gamma'-MoC (P63/mmc) was studied in revPBE, where its unit cell volume equals 84.80 Å³, its number of formula units Z equals 4 and its volume per atom equals 10.60 Å³.
SnHf$_2$Sr$_3$O$_9$ (P$\bar{3}$m1, No. 164) was studied in PET-OMAD-S (machine-learned potential), where its conventional cell volume equals 204.1 Å³ and its number of atoms in the cell equals 15.
Within HSE06, AgTa$_8$ (I4/mmm, No. 139) is found to have a cell volume (18 atoms) of 324.4 Å³ and a volume per atom of 18.02 Å³.
Ta2NbMo3Co15Pt3 (P1) was studied in PBEsol, where its unit cell volume (24 atoms) equals 289.0 Å³ and its volume per atom equals 12.04 Å³.
Within r2SCAN+rVV10, AlMn$_3$V$_2$ (P4/mmm, No. 123) (remark: doubtful) is found to have a unit cell volume of 81.73 Å³ and a number of atoms in the cell of 6.
Within rev-vdW-DF2, Cd4SSeTe2 (Pm, #6) is found to have a volume of the unit cell (8 atoms) of 200.7 Å³ and a volume per atom of 25.09 Å³.
Within PBEsol, MnLi$_2$Br$_4$ (Cmmm, No. 65) is found to have a cell volume V (Z = 2) of 318.9 Å³.
FeYGe (P4/nmm, No. 129) was studied in MACE-MPA-0 (machine-learned potential) (remark: doubtful: it relaxed to a cell whose proportions differ from the given one's by over 8%), where its cell volume V (Z = 2) equals 110.4 Å³ and its volume per atom equals 18.40 Å³.
AlGaBNAs$_2$ (Cm, No. 8) was studied in HSE12, where its unit cell volume (Z = 4) equals 375.6 Å³.
Within MACE-MPA-0 (machine-learned potential), Zr2PdZn3In2 (P-4m2) is found to have a conventional cell volume of 144.6 Å³ and a number of formula units Z of 1.
Within PBEsol, ZrO$_2$ (P4$_2$/nmc, No. 137) is found to have a volume of the unit cell of 66.52 Å³ and a number of formula units Z of 2.
Ti$_2$PbCaO$_6$ (Amm2, No. 38) was studied in r2SCAN+U, where its unit cell volume (Z = 2) equals 255.6 Å³.
Within PBEsol, In$_2$Pd$_3$Sc$_2$ (R$\bar{3}$m, No. 166) is found to have a unit cell volume (hexagonal axes, 21 atoms) of 393.4 Å³.
Li2O (Fm-3m) was studied in rigid-ion Morse (force field), where its conventional cell volume (12 atoms) equals 98.83 Å³.
Sn$_3$Si$_3$N$_8$ (C2, No. 5) was studied in PBEsol, where its conventional cell volume equals 338.1 Å³ and its number of formula units Z equals 2.
Ca4GeTe5 (I4) was studied in HISS+SOC, where its volume of the conventional unit cell (20 atoms) equals 635.9 Å³.
Within PET-OMat-S (machine-learned potential), Ba$_2$CsPCl$_2$ (P$\bar{6}$m2, No. 187) is found to have a volume of the conventional unit cell (Z = 1) of 230.5 Å³ and a volume per atom of 38.41 Å³.
Within rev-vdW-DF2, BTe (Fmm2, No. 42) is found to have a unit cell volume (Z = 8) of 337.5 Å³ and a volume per atom of 21.09 Å³.
Ta$_2$Sn$_2$Pb$_4$O$_{13}$ (Imm2, No. 44) was studied in r2SCAN, where its volume of the conventional unit cell (Z = 2) equals 600.6 Å³.
Within r2SCAN, RbTlGe2Cl6 (R3) (remark: doubtful: it relaxed to a cell whose proportions differ from the given one's by over 8%) is found to have a unit-cell volume (hexagonal axes) of 930.6 Å³, a number of atoms in the cell of 30 and a volume per atom of 31.02 Å³.
Within PBEsol, Al$_2$In$_2$PAs$_3$ (P3m1, No. 156) is found to have a unit-cell volume of 198.2 Å³ and a number of formula units Z of 1.
Within LDA, Ag$_2$MgBa (R$\bar{3}$m, No. 166) is found to have a cell volume V (hexagonal axes) of 315.5 Å³ and a number of atoms in the cell of 12.
Within PET-OMAD-S (machine-learned potential), Ti$_2$HfC (Cmmm, No. 65) is found to have a volume of the unit cell of 121.8 Å³ and a number of atoms in the cell of 8.
Within SevenNet-0 (machine-learned potential), PtRu$_5$CoNb$_5$ (Imm2, No. 44) (remark: doubtful: it relaxed to a cell whose proportions differ from the given one's by over 8%) is found to have a unit cell volume of 375.2 Å³ and a number of formula units Z of 2.